First-principles data

[DFT-HSE06] Sr2Pd [I4/mmm]: volume of the unit cell = 213.9 Å³, number of formula units Z = 2
[PET-OMat-S (machine-learned potential)] AuCoPd2As2 [P-4m2]: unit cell volume = 96.30 Å³, number of atoms in the cell = 6, volume per atom = 16.05 Å³